Calculated properties

* manganese scandium oxide MnSc₂O₄ in #227: r²SCAN modulus of rigidity (G) 68 GPa, tensile modulus 179 GPa
* lanthanum iridium indium arsenide La₂Ir₄InAs₃ in #115: r²SCAN modulus of rigidity (G) 50.7 GPa, tensile modulus 137 GPa, transverse contraction ratio 0.35, calculated density 11.9 g cm⁻³, hydrostatic bulk modulus 154 GPa, universal anisotropic index 0.65
* barium magnesium zirconium oxide BaMg₂Zr₂O₇ in #139: r²SCAN modulus of rigidity (G) 94.3 GPa, tensile modulus 236 GPa, transverse contraction ratio 0.25, calculated density 5.17 g cm⁻³, hydrostatic bulk modulus 155 GPa, universal anisotropic index 0.12
* calcium nickel silicide Ca₂NiSi₂ in #12: r²SCAN modulus of rigidity (G) 25.9 GPa, tensile modulus 68.0 GPa, transverse contraction ratio 0.31, calculated density 3.22 g cm⁻³, hydrostatic bulk modulus 57.5 GPa, universal anisotropic index 4.3
* ZrAs in Fm-3m: r²SCAN modulus of rigidity (G) 68 GPa, tensile modulus 173 GPa
* C₁₄H₁₆N₂O₆Zn in #2: r2SCAN+rVV10 modulus of rigidity (G) 7.2 GPa, tensile modulus 18.5 GPa, transverse contraction ratio 0.29, calculated density 1.74 g cm⁻³, hydrostatic bulk modulus 12.5 GPa, universal anisotropic index 4.6
* strontium aluminum sulfide SrAl₂S₄ in #70: r²SCAN modulus of rigidity (G) 25.9 GPa, tensile modulus 64.9 GPa, transverse contraction ratio 0.25, calculated density 2.72 g cm⁻³, hydrostatic bulk modulus 42.5 GPa, universal anisotropic index 0.49
* Y-Rh-In compound Y₂Rh₂In₃ in #12: r²SCAN modulus of rigidity (G) 37.2 GPa, tensile modulus 99.1 GPa, transverse contraction ratio 0.33, calculated density 8.01 g cm⁻³, hydrostatic bulk modulus 96.9 GPa, universal anisotropic index 0.80